| Crystal | Space group | Theory | Result | observed |
|---|---|---|---|---|
| Co7Sb2O12 | C2 | r2SCAN+U | modulus of elasticity in shear 58.2 GPa; Young's modulus 155 GPa; Poisson coefficient 0.34; density ρ 5.89 g/cm3; hydrostatic bulk modulus 158 GPa; universal anisotropy index A^U 0.62 | - |
| alpha-V2O5 | - | r2SCAN+rVV10 | modulus of elasticity in shear 39.8 GPa; Young's modulus 102 GPa; Poisson coefficient 0.28; density ρ 3.50 g/cm3; hydrostatic bulk modulus 47.4 GPa; universal anisotropy index A^U 2.9 | density = 3.335 g/cm³, bulk modulus = 50 GPa |
| Sc2NiPd | P4/mmm | DFT (r2SCAN) | modulus of elasticity in shear 43.9 GPa; Young's modulus 117 GPa; Poisson coefficient 0.34; density ρ 6.33 g/cm3; hydrostatic bulk modulus 119 GPa; universal anisotropy index A^U 0.04 | - |
| Rb6Ge2O7 | P21/c | DFT (r2SCAN) | modulus of elasticity in shear 17.6 GPa; Young's modulus 45.7 GPa; Poisson coefficient 0.30; density ρ 4.18 g/cm3; hydrostatic bulk modulus 37.3 GPa; universal anisotropy index A^U 0.13 | - |
| K2BaCr2O8 | R-3m | DFT (r2SCAN) | modulus of elasticity in shear 20.2 GPa; Young's modulus 52.5 GPa; Poisson coefficient 0.30; density ρ 3.68 g/cm3; hydrostatic bulk modulus 43.3 GPa; universal anisotropy index A^U 0.21 | density = 3.65 g/cm³ |
| HfMo2O5 | Cmcm | r2SCAN+U | modulus of elasticity in shear 55 GPa; Young's modulus 149 GPa | - |
| CaNi3Ga2 | P63/mmc | DFT (r2SCAN) | modulus of elasticity in shear 43 GPa; Young's modulus 111 GPa | - |
| Ba5Mg2Zn | Pbam | DFT (r2SCAN) | modulus of elasticity in shear 8.0 GPa; Young's modulus 20.1 GPa; Poisson coefficient 0.26; density ρ 3.72 g/cm3; hydrostatic bulk modulus 13.6 GPa; universal anisotropy index A^U 0.17 | - |
| FePd8 | I4/mmm | DFT (r2SCAN) | modulus of elasticity in shear 65 GPa; Young's modulus 175 GPa | - |
| Ca2AgBiTe4 | Cmmm | r2SCAN+rVV10 | modulus of elasticity in shear 22 GPa; Young's modulus 56 GPa | - |
| SrIrPdAl2 | P4/nmm | DFT (r2SCAN) | modulus of elasticity in shear 26.1 GPa; Young's modulus 72.4 GPa; Poisson coefficient 0.38; density ρ 7.54 g/cm3; hydrostatic bulk modulus 104 GPa; universal anisotropy index A^U 1.1 | - |
| PdP4 | P21/c | DFT (r2SCAN) | modulus of elasticity in shear 39.0 GPa; Young's modulus 103 GPa; Poisson coefficient 0.32; density ρ 4.50 g/cm3; hydrostatic bulk modulus 93.5 GPa; universal anisotropy index A^U 0.55 | - |